| Formula | Space group | Case | Theory | Remark | Result |
|---|---|---|---|---|---|
| α-calcium pentafluoroaluminate | C2/c | magnesium-for-aluminum substitution, defect formation energy minimized over growth conditions | r²SCAN with HSE06 band edges | further charges may be stable | formation energy (charge 0, Fermi level at VBM) 0.64 eV; formation energy (charge -1, Fermi level at VBM) 3.91 eV |
| wurtzite beryllium telluride | - | lithium-for-beryllium substitution, defect formation energy minimized over growth conditions | r²SCAN with HSE06 band edges | - | formation energy (charge 0, Fermi level at VBM) 1.16 eV; formation energy (charge -1, Fermi level at VBM) 1.28 eV |
| Ca2Mg(PO4)2·2H2O | P-1 | Li on Ca's site, in the growth that favours it most | r²SCAN with HSE06 band edges | further charges may be stable | formation energy (charge 0, Fermi level at VBM) 1.41 eV; formation energy (charge -1, Fermi level at VBM) 3.23 eV |
| MgZn3O4 | Cm | Cl on O's site, site 2a at 0.31 0 0.3, in the growth that favours it most | r²SCAN with HSE06 band edges | - | formation energy (charge +1, Fermi level at VBM) -1.82 eV; formation energy (charge 0, Fermi level at VBM) 1.20 eV |
| LiTbSe2 | R-3m | selenium vacancy, defect formation energy minimized over growth conditions | r²SCAN with HSE06 band edges | - | formation energy (charge +2, Fermi level at VBM) -2.07 eV |
| CuAlGeS4 | I-4 | N on S's site, in the growth that favours it most | r²SCAN with HSE06 band edges | - | formation energy (charge +1, Fermi level at VBM) 3.37 eV; formation energy (charge 0, Fermi level at VBM) 2.37 eV; formation energy (charge -1, Fermi level at VBM) 3.54 eV |
| xenotime yttrium(III) phosphate | I41/amd | sulfur-for-oxygen substitution, defect formation energy minimized over growth conditions | r²SCAN with HSE06 band edges | further charges may be stable | formation energy (charge +4, Fermi level at VBM) -1.14 eV; formation energy (charge +3, Fermi level at VBM) -0.89 eV; formation energy (charge +2, Fermi level at VBM) -1.16 eV; formation energy (charge +1, Fermi level at VBM) 0.38 eV; formation energy (charge 0, Fermi level at VBM) 1.91 eV; formation energy (charge -1, Fermi level at VBM) 9.00 eV |
| InAlO3 | P63/mmc | chlorine-for-oxygen substitution, Wyckoff position 4f (1/3, 2/3, 0.09), most favorable growth conditions for the defect | r²SCAN with HSE06 band edges | - | formation energy (charge +1, Fermi level at VBM) 0.08 eV; formation energy (charge 0, Fermi level at VBM) 4.09 eV |
| Ba2CaWO6 (barium calcium tungsten oxide) | I4/m | oxygen vacancy, 4e site at (0, 0, 0.27), most favorable growth conditions for the defect | r²SCAN with HSE06 band edges | further charges may be stable | formation energy (charge +2, Fermi level at VBM) -5.75 eV; formation energy (charge +1, Fermi level at VBM) -2.27 eV; formation energy (charge 0, Fermi level at VBM) 1.95 eV |
| α-pentalithium aluminate | - | iron-for-lithium substitution, Wyckoff position 8c at (0.17, 0.62, 0.61), growth conditions giving the defect its lowest formation energy | r²SCAN with HSE06 band edges | - | formation energy (charge +2, Fermi level at VBM) -3.92 eV; formation energy (charge +1, Fermi level at VBM) -2.01 eV; formation energy (charge 0, Fermi level at VBM) 2.52 eV; formation energy (charge -1, Fermi level at VBM) 8.53 eV; formation energy (charge -2, Fermi level at VBM) 16.00 eV |
| Ba3Te2O9 | P63/mmc | fluorine-for-oxygen substitution, Wyckoff site 12k, x = 0.16, y = 0.33, z = 0.09, growth conditions minimizing the defect formation energy | r²SCAN with HSE06 band edges | - | formation energy (charge +1, Fermi level at VBM) -1.39 eV; formation energy (charge 0, Fermi level at VBM) 1.79 eV; formation energy (charge -1, Fermi level at VBM) 4.24 eV |
| In2TiO5 (indium titanate) | Pnma | nitrogen-for-oxygen substitution, Wyckoff position 4c at (0.44, 0.25, 0.68), growth conditions giving the defect its lowest formation energy | r²SCAN with HSE06 band edges | - | formation energy (charge +3, Fermi level at VBM) -1.28 eV; formation energy (charge +1, Fermi level at VBM) 1.78 eV; formation energy (charge 0, Fermi level at VBM) 3.01 eV; formation energy (charge -1, Fermi level at VBM) 4.59 eV |